Simulation summary

formula, symmetry, theory, result
PbGa2Cl6, #15, r²SCAN+rVV10, E above hull 87 meV/atom; E_coh per atom 3.13 eV per atom; ρ_calc 3.57 g/cm3; formation energy with SOC -1.209 eV per atom
Pu(OH)2Br, #11, r²SCAN+U, E above hull 0.0 meV/atom; ρ_calc 7.32 g/cm3
Sr2Fe2OS2F2, #139, r²SCAN, E above hull 23 meV/atom; E_coh per atom 4.99 eV per atom; ρ_calc 4.62 g/cm3
HfZrS4, C2/m, r²SCAN+rVV10, E above hull 8 meV/atom; E_coh per atom 5.96 eV per atom; ρ_calc 4.76 g/cm3; formation energy with SOC -1.792 eV per atom
Ba3In2TeO9, #164, r²SCAN, E above hull 9 meV/atom; E_coh per atom 4.86 eV per atom; ρ_calc 6.96 g/cm3; formation energy with SOC -2.270 eV per atom
BaNp2F8, #12, r²SCAN, E above hull 31 meV/atom; E_coh per atom 5.79 eV per atom; ρ_calc 7.35 g/cm3; formation energy with SOC -4.128 eV per atom
RbLaTiS4, #11, r²SCAN+rVV10, E above hull 12 meV/atom; E_coh per atom 5.10 eV per atom; ρ_calc 3.41 g/cm3
PuO2(NO3), Imm2, r²SCAN+rVV10, E above hull 0.0 meV/atom; E_coh per atom 4.93 eV per atom; ρ_calc 5.72 g/cm3; formation energy with SOC -1.689 eV per atom
Na2SrIrO4, #119, r²SCAN, E above hull 45 meV/atom; E_coh per atom 4.58 eV per atom; ρ_calc 5.74 g/cm3; formation energy with SOC -1.777 eV per atom
Sr3WO5Cl2, #63, r²SCAN, E above hull 0.0 meV/atom; E_coh per atom 5.69 eV per atom; ρ_calc 4.88 g/cm3; formation energy with SOC -2.947 eV per atom
Ba5Sb2AsO, #36, r²SCAN+rVV10, E above hull 78 meV/atom; E_coh per atom 4.14 eV per atom; ρ_calc 5.39 g/cm3; formation energy with SOC -1.626 eV per atom
V3O5F, P-1, r²SCAN+U, E above hull 0.0 meV/atom; ρ_calc 4.52 g/cm3